Simulation summary

Q: What does r2SCAN give for TmRuSi [Pnma, #62]?
A: The Im ε_inter at ħω = 3 eV is 14 and the Im ε_inter at ħω = 5 eV is 7.9.

Task: estimate the r2SCAN result for CaLa4Sn15 [P4/mmm].
Answer: 5d-projected electron count per La site in the occupied bands 2.4, mean energy of the filled lanthanum 5d states measured from the Fermi level -2.95 eV, 4f-projected electron count per La site in the occupied bands 0.2, mean energy of the filled lanthanum 4f states measured from the Fermi level -1.21 eV, 5s-projected electron count per Sn site in the occupied bands 1.5 and mean energy of the filled tin 5s states measured from the Fermi level -7.05 eV

Task: estimate the r2SCAN+rVV10 result for AuBi2As [R-3m, #166].
Answer: energy width ΔE of the hyperbolic window 0.00 eV and ⟨ε_2^inter⟩ (800–2500 nm) 68

Q: What does r2SCAN give for YPb3 [Pm-3m, #221] (remark: doubtful)?
A: The electronic density of states near the Fermi level (within about 0.4 eV) is 0.488 states/eV per atom.

Task: estimate the HSE06 result for Mo4CoRh [F-43m].
Answer: second-order elastic constant C44 87.29 GPa, maximum local spin moment 2.401 Bohr magnetons, Poisson's ratio (Voigt–Reuss–Hill average) 0.328, longitudinal sound velocity v_l (polycrystalline) 5.724 km s⁻¹, transverse elastic wave velocity in the polycrystal 2.894 km s⁻¹ and Debye temperature from elastic wave velocities 387.5 K

Q: What does r2SCAN give for TlIn2GaF6 [R-3, #148]?
A: The principal component of the electric field gradient at the thallium site is -10.9 ×10²¹ V/m², the electric field gradient asymmetry η at the thallium nucleus is 0.00, the principal component of the electric field gradient at the indium site is -10.1 ×10²¹ V/m², the electric field gradient asymmetry η at the indium nucleus is 0.00, the modulus of the indium nuclear quadrupole coupling e²Qq/h is 189 MHz and the highest nuclear quadrupole resonance frequency of indium is 31.5 MHz.

Task: estimate the r2SCAN result for TaCoGa5 [P4/mmm].
Answer: density of states at the Fermi level 0.37 per eV per atom

Task: estimate the r2SCAN+rVV10 with HSE06 band edges result for a HgCdTe2(001) [zincblende (100)]/hexagonal CdS(10-10) stack.
Answer: hole barrier from the film into the substrate 0.93 eV and electron barrier from the substrate into the film -0.83 eV

Q: What does WC give for Pb2HgSnS4 [Pmm2, #25]?
A: The electronic density of states near the Fermi level (within about 0.2 eV) is 0.131 states/eV per atom.

Task: estimate the HSE06, with r2SCAN's spin-orbit correction result for magnesium germanium arsenide (MgGeAs2) [I-42d, #122] (wavelength: 670, thickness: 2500, diameter: 30, bias: 5, gap: HSE06, bands: semilocal, hole mobility: 130) (remark: with an input set by hand).
Answer: calculated photodiode band gap 1.52 eV

Q: What does vdW-DF2 give for Ba2LaFeO6 [Fm-3m, #225]?
A: The maximum local spin moment is 2.377 Bohr magnetons.

Task: estimate the r2SCAN result for ordered ZnSe0.2S0.8 [P3m1, #156].
Answer: powder SHG coefficient 6.28 pm/V, max. d_SHG (all polarizations parallel) 13.3 pm/V and Miller's ratio 0.066 pm/V

Task: estimate the r2SCAN result for Y3Sn2 [P4/mbm, #127].
Answer: 4d-projected electron count per Y site in the occupied bands 2.0, mean energy of the filled yttrium 4d states measured from the Fermi level -1.53 eV, 5s-projected electron count per Sn site in the occupied bands 1.3, mean energy of the filled tin 5s states measured from the Fermi level -7.49 eV, 5p-projected electron count per Sn site in the occupied bands 3.1 and mean energy of the filled tin 5p states measured from the Fermi level -2.18 eV

Task: estimate the WC result for SrScCuTe3 (110) [Cmcm, #63] (8.0 Å thin film).
Answer: surface IP 4.50 eV

Task: estimate the r2SCAN result for ZrRuGa5 [P4/mmm, #123].
Answer: Im ε_inter at ħω = 3 eV 15 and Im ε_inter at ħω = 5 eV 11

Task: estimate the HSE06 + SOC result for electrons as charge carriers in wurtzstannite copper cadmium germanium sulfide.
Answer: thermopower at room temperature for a doping level of 1e+18 cm⁻³ -279 uV/K, thermopower at room temperature for a doping level of 1e+19 cm⁻³ -112 uV/K and thermopower at room temperature for a doping level of 1e+20 cm⁻³ -30 uV/K

Q: What does r2SCAN+rVV10 give for molybdenum triselenide (MoSe3) [Cmcm, #63]?
A: The a-axis lattice constant is 4.800 angstrom, the lattice constant b is 16.51 angstrom, the unit-cell edge length c is 4.889 angstrom, the calculated density is 5.707 g/cm^3, the average nearest-neighbor distance ⟨d_NN⟩ is 2.387 angstrom and the mean interatomic distance between molybdenum and its 5 nearest neighbouring atoms is 2.469 angstrom.

Task: estimate the r2SCAN+rVV10 result for RbNaIrBr6 [P312, #149].
Answer: electron effective mass 7.40 mₑ

Task: estimate the r2SCAN+rVV10 result for Pd4Se(001) grown on Si(100) (remark: this method failed a lab check: work of separation).
Answer: separation work 3.93 J/m^2

Task: estimate the r2SCAN result for gadolinium ditelluride (GdTe2) [P4/nmm, #129].
Answer: V/N 29.8 Å^3/atom

Task: estimate the r2SCAN+rVV10 shifted to the HSE06 gap result for La2OCl3 [C2/m, #12].
Answer: calculated onset energy in excess of the band gap E_g 0.03 eV, E_onset (direct absorption, α = 10/μm) 1.80 eV and limiting efficiency of a 0.5-micrometre-thick solar cell based on the direct absorption spectrum 26.7 %

Task: estimate the HSE06 result for barium cadmium tantalate (Ba3CdTa2O9) [P-3m1, #164].
Answer: ΔH_f -2.87 eV/atom

Q: What does r2SCAN+rVV10 give for SrSnSb2 [I4/mcm, #140]?
A: The V/N is 31.0 Å^3/atom.

Q: What does HSE06 give for GeAs4S7 [P-3m1, #164]?
A: The electron effective mass is 0.23 mₑ.